Calculated properties

Q: What does r2SCAN give for strontium hexagallate (SrGa₁₂O₁₉) (P6₃mc, #186)?
A: The incompressibility is 189 GPa.

Task: estimate the r2SCAN result for Cd₂OSe (I4̄2d, #122).
Answer: incompressibility 75 GPa

Q: What does r2SCAN give for La₈NiGa₂ (C2/m, #12)?
A: The incompressibility is 38 GPa.

Task: estimate the r²SCAN+rVV10 result for C₇H₅F₂NO (P2₁, #4).
Answer: incompressibility 14 GPa

Task: estimate the r2SCAN result for CaRh₃GaGe (P6̄m2, #187).
Answer: incompressibility 145 GPa

Task: estimate the r²SCAN+rVV10 result for BaSr₅Te₆ (C2/m, #12).
Answer: incompressibility 36 GPa

Task: estimate the PET-MAD-S 1.6 (machine-learned potential) result for SrCaSnP₂ (Cmc2₁, #36).
Answer: incompressibility 44 GPa

Task: estimate the r²SCAN+rVV10 result for K₂Y₃Cu₄Sn₄ (R3̄m, #166).
Answer: incompressibility 23 GPa

Q: What does EAM (force field) give for PtNi2Cu3 (R-3m)?
A: The incompressibility is 170 GPa.

Task: estimate the r²SCAN+U result for Ba₂SrFe₂O₆ (I4/mmm, #139).
Answer: incompressibility 110 GPa

Q: What does r²SCAN+rVV10 give for Sn₃As₂Te₂S₄ (R3̄m, #166)?
A: The incompressibility is 44 GPa.

Q: What does r2SCAN give for Ti₄CoRh (P4/mmm, #123)?
A: The incompressibility is 155 GPa.

Q: What does r2SCAN give for VMnB3 (Cmcm)?
A: The incompressibility is 264 GPa.

Task: estimate the r²SCAN+rVV10 result for B4O3N2 (P1).
Answer: incompressibility 95 GPa

Task: estimate the r2SCAN result for SrAgP (P6₃/mmc, #194).
Answer: incompressibility 62 GPa

Task: estimate the r2SCAN result for ScNiRhAl (F4̄3m, #216).
Answer: incompressibility 159 GPa

Q: What does r2SCAN give for Ti₂Pd₅Ag₄Pb (P4/mmm, #123)?
A: The incompressibility is 127 GPa.

Q: What does r2SCAN give for BaScO₃ (Pm3̄m, #221)?
A: The incompressibility is 127 GPa.

Task: estimate the r2SCAN result for Mg₂MnPd₄Sb (R3̄m, #166).
Answer: incompressibility 120 GPa

Q: What does r2SCAN give for TaW₅ (C2/m, #12)?
A: The incompressibility is 300 GPa.

Q: What does r²SCAN+rVV10 give for CsSbTeO6 (Imma)?
A: The incompressibility is 135 GPa.

Task: estimate the PET-OMat-S (machine-learned potential) result for Mg₄SSe₂Te (I4̄2m, #121).
Answer: incompressibility 46 GPa

Q: What does r2SCAN give for Cd₅ZnS₂Te₄ (P3m1, #156)?
A: The incompressibility is 47 GPa.

Task: estimate the r2SCAN result for ordered Hf₀.₂₅Zr₀.₇₅ (Pmm2, #25).
Answer: incompressibility 99 GPa